Crystal, Symmetry, Case, Theory, Remark, Result
CaRu2SiC, Cmcm, -, r²SCAN, -, bare Drude plasma energy 3.69 eV; smallest principal value of unscreened ħω_p 2.98 eV; lowest bulk plasmon energy 17.92 eV; solar absorptance of an opaque sample 45 %; light transmittance τv of a 10 nm layer 32 %; hyperbolic spectral bandwidth Δ(ħω) 0.00 eV
indium aluminum arsenide (InAlAs2), R3m, -, r2SCAN+rVV10 shifted to the HSE06 gap, -, refractive index for 589 nm light polarised normal to the c axis 3.45; refractive index along the c axis at 589 nm 3.56
K2IrCl2Br4, I4/mmm, -, GGA-PBEsol, doubtful: the smearing may have much effect on the result, spin polarization near EF -34.88 %; maximum local spin moment 0.447 μ_B
BaMg2Hf2O7, I4/mmm, -, r2SCAN shifted to the HSE06 gap, -, refractive index for 589 nm light polarised normal to the c axis 1.96; refractive index along the c axis at 589 nm 1.94
Hf-Zn-Al compound HfZnAl4, Cmmm, -, r²SCAN, -, real part of the dielectric function at 633 nm -2.5; imaginary relative permittivity (2nk) at 633 nm 44
"F-43m BeS(110) on Pnnm RuAs2(010), fit 2", -, -, r2SCAN+rVV10, -, ideal work of separation 0.312 J m-2; shortest interatomic distance across the interface 2.21 Å; interface dipole potential -0.285 eV
amorphous Si64Mg27Ca9 oxynitride with 23% N, -, -, r2SCAN+rVV10, a learned potential made the glass, harmonic heat capacity at 500 K 0.979 kJ/(kg K); harmonic heat capacity at 600 K 1.04 kJ/(kg K)
LaRhPN, P4/nmm, -, r²SCAN, -, n(La 5d) per atom summed over filled states 1.8; centroid of the occupied La 5d PDOS (EF = 0) -3.64 eV; n(La 4f) per atom summed over filled states 0.2; centroid of the occupied La 4f PDOS (EF = 0) -2.70 eV; n(Rh 4d) per atom summed over filled states 8.3; centroid of the occupied Rh 4d PDOS (EF = 0) -3.93 eV
Y-Mg-Cu compound Y3MgCu4, R-3m, -, r²SCAN, -, optical absorption per unit volume of a small spherical particle in water between 400 and 700 nm 29 μm²/μm³; optical absorption per unit volume of a small spherical particle in water between 700 and 1350 nm 6.6 μm²/μm³
calcium copper iron germanide (CaCuFeGe2), I-4m2, -, r²SCAN, not the ground state, magnetic moment per atom 0.6 μB per atom
Au(SeO3)Cl, P-1, -, r2SCAN+rVV10, -, energy above the convex hull 0.0 meV atom⁻¹; atomisation energy per atom 3.30 eV/atom; D_calc 5.67 g/cm^3; DFT+SOC formation energy -0.580 eV/atom
AlTaO4, I41/a, at 300 K, r²SCAN, -, median mean free path of heat-carrying phonons 29 nm; median group velocity vg of the heat carriers 3.6 km s⁻¹; median heat-carrier lifetime 7.9 ps
β-BeI2, -, -, r2SCAN+rVV10, -, √⟨u²⟩ per Cartesian component for Be at 298 K 0.140 Å; √⟨u²⟩ per Cartesian component for I at 298 K 0.146 Å
Y-Cu-Al compound Y5Cu2Al, I4/mcm, -, r²SCAN, -, magnetization 0.056 T; spin polarization at the Fermi level -2 %
thallium calcium nickel fluoride (Tl3CaNi2F9), P-3m1, -, r2SCAN+U, -, magnetic moment per atom 0.0 μB per atom
K6Br5F, C2/m, -, r2SCAN+rVV10, -, energy above the convex hull 46 meV atom⁻¹; atomisation energy per atom 3.25 eV/atom; D_calc 2.83 g/cm^3